First-principles data

Formula	Space group	System	Method	Result
SiTe2	P21/c, #14	-	r2SCAN+rVV10	vibrational free energy (50 K) 30 meV/atom; vibrational free energy (100 K) 23 meV/atom; vibrational free energy (200 K) -3 meV/atom; vibrational free energy (298 K) -39 meV/atom; vibrational free energy (600 K) -192 meV/atom; vibrational free energy (1000 K) -453 meV/atom
LaCoSn3	Cmmm, #65	-	DFT (r2SCAN)	states at Fermi level with spin-orbit coupling 0.51 per eV per atom
ternary skutterudite Rh2Ge3Se3	-	(01-12) face, terminated by Se over Ge, from the bulk band edges	hybrid DFT (HSE06)	surface electron affinity 3.93 eV
NdBi2O4I	P4/mmm	Te on I's site, in the growth that favours it most	r2SCAN with HSE06 band edges	formation energy with Fermi level in mid gap 0.51 eV
MgSc2HfN4	P2/m, #10	electrons	HSE06 + spin-orbit coupling	highest power factor over relaxation time (with a coefficient of at least 100 microvolt per K, 900 K) 26 ×10¹⁰ W/(m K² s)
Cs2KGaF6	Fm-3m, #225	ε_[001] = +2%, uniaxial	hybrid DFT (HSE06)	theoretical band gap 8.42 eV
KVO2Cl	P21/m	-	r2SCAN+U	energy above hull 100 meV/atom; density 2.48 g/cm³
Rb2LiPO4	Cmc21	-	DFT (r2SCAN)	shear modulus 15.3 GPa; Young's modulus 40.8 GPa; Poisson ratio 0.33; density 3.64 g/cm³; hydrostatic bulk modulus 39.2 GPa; universal anisotropy index 1.6
ZnSn(BO3)2	R-3	-	DFT (r2SCAN)	energy above hull 12 meV/atom; cohesive energy 5.61 eV/atom; density 5.20 g/cm³; formation energy with spin-orbit coupling -2.194 eV/atom
YLuAgO2	I4mm, #107	-	DFT (r2SCAN)	density of states within about 0.2 eV of the Fermi level 0.170 states/eV per atom
Ta3Nb2B6	Cmmm, #65	-	DFT (r2SCAN)	mean Bader charge (Ta) 1.27 e; mean Bader charge (Nb) 1.10 e; mean Bader charge (B) -1.00 e
Cr5Si3	I4/mcm	-	DFT (r2SCAN)	states at the Fermi level per eV per atom of its element (Cr 3d) 0.75; states at the Fermi level per eV per atom of its element (Si 3p) 0.12
Pt2Cu2Zn7	Imm2, #44	-	DFT (r2SCAN)	nearest neighbours (Pt–Zn) 2.48 Å; nearest neighbours (Cu–Zn) 2.50 Å
SnHg4Se5	I-4, #82	-	hybrid DFT (HSE06)	lowest optical phonon at the zone centre (negative if imaginary) 20.70 cm⁻¹
CaSb2	Cmcm	-	r2SCAN+rVV10	interband ε2 (3 eV) 13; interband ε2 (5 eV) 7.1
ScFeC2	P4/nmm, #129	(100) face, t_film = 5.0 Å	hybrid DFT (HSE06)	density of states within about 0.2 eV of the Fermi level 0.301 states/eV per atom; spin polarisation near the Fermi level -3.92 %; largest spin moment on one atom 3.076 μB